Calculated properties

1. K2SeBr2Cl4 (I4/mmm): r2SCAN+rVV10 cell volume V (18 atoms) 497.0 Å³
2. intermetallic HfNiSn (P63/mmc): r²SCAN volume of the conventional unit cell 104.4 Å³, number of atoms in the cell 6
3. intermetallic TaMo3 (Pm-3m): r²SCAN cell volume V (Z = 1) 66.32 Å³, volume per atom 16.58 Å³
4. intermetallic Rb3GaPb4 (Pmmn): r²SCAN volume of the unit cell (Z = 2) 655.7 Å³
5. rock-salt GeSe (Fm-3m): PBEsol conventional cell volume (Z = 4) 171.9 Å³, volume per atom 21.49 Å³
6. zirconium vanadium bromide (ZrVBr6) (P-31m): rVV10 volume of the conventional unit cell (8 atoms) 238.6 Å³, volume per atom 29.82 Å³
7. Li2ClI (Amm2): rev-vdW-DF2 unit cell volume 192.3 Å³, number of formula units Z 2
8. Ti5RuIr4 (P4/mmm): r²SCAN conventional cell volume (10 atoms) 148.3 Å³
9. lutetium indium nitride (Lu2In3N5) (Immm): PBE unit cell volume (20 atoms) 264.5 Å³, volume per atom 13.23 Å³
10. SrFeOS (I212121): r²SCAN unit cell volume (16 atoms) 297.4 Å³, volume per atom 18.59 Å³
11. Sc2SiI2 (R-3m): HSE06+D3 cell volume V (hexagonal axes, 15 atoms) 396.6 Å³
12. titanium nitride (Ti9N) (P-31m): r²SCAN unit-cell volume 318.4 Å³, number of atoms in the cell 20
13. intermetallic BaY (Cmmm): HSE06 cell volume (4 atoms) 176.1 Å³, volume per atom 44.02 Å³
14. Ac2Ti2O5S2 (I4/mmm): r²SCAN unit cell volume (Z = 2) 377.1 Å³
15. Gd3WO6Cl3 (P63/m): r²SCAN volume of the unit cell (26 atoms) 382.7 Å³
16. Na2SrSbF (P4/mmm): HSE06 conventional cell volume (5 atoms) 117.6 Å³, volume per atom 23.53 Å³
17. intermetallic YTaPb (P4/nmm): r²SCAN unit cell volume (6 atoms) 146.2 Å³
18. europium aluminum silicide (Eu4Al2Si3) (P63/mmc): PBE+U unit cell volume 460.8 Å³, number of atoms in the cell 18
19. Pt5IrGe2Si (Amm2): SevenNet-0 (machine-learned potential) (remark: doubtful: it relaxed to a cell whose proportions differ from the given one's by over 8%) unit cell volume 282.9 Å³, number of atoms in the cell 18
20. TeSe3O8 (Ama2): r2SCAN+D3(BJ) unit-cell volume (Z = 4) 721.7 Å³
21. stannite-type Ag2ZnGeS4: r²SCAN unit cell volume 342.6 Å³, number of atoms in the cell 16
22. LaAu4In2 (I4/mmm): PET-MAD-S 1.6 (machine-learned potential) cell volume (14 atoms) 296.0 Å³
23. sodium hafnium sulfide (Na2HfS3) (C2/m): HSE06 unit cell volume (Z = 4) 501.6 Å³
24. zirconium vanadium arsenide (ZrVAs) (P-62m): r²SCAN unit cell volume 151.4 Å³, number of atoms in the cell 9
25. magnesium aluminum gallium oxide (Mg2Al3GaO8) (R-3m): PBEsol unit cell volume (hexagonal axes) 409.4 Å³, number of formula units Z 3
26. SrZnAl2Si (I4mm): PBE unit-cell volume (10 atoms) 203.2 Å³, volume per atom 20.32 Å³
27. GaSiO2(PO4) (P1): r²SCAN unit cell volume (9 atoms) 115.5 Å³
28. Mg2GaN (P63/mmc): r2SCAN+rVV10 unit-cell volume 122.7 Å³, number of formula units Z 2
29. calcium gallium phosphide (CaGa2P2) (P63/mmc): PBE unit cell volume (Z = 2) 214.4 Å³
30. magnesium zinc oxide (MgZnO2) (P3m1): PBE cell volume V 49.36 Å³, number of atoms in the cell 4, volume per atom 12.34 Å³
31. rubidium potassium yttrium bromide (Rb2KYBr6) (P21/c): r2SCAN+rVV10 cell volume V (20 atoms) 730.2 Å³
32. orthorhombic perovskite LaGaO3: CHGNet 0.3.0 (machine-learned potential) unit cell volume (20 atoms) 244.6 Å³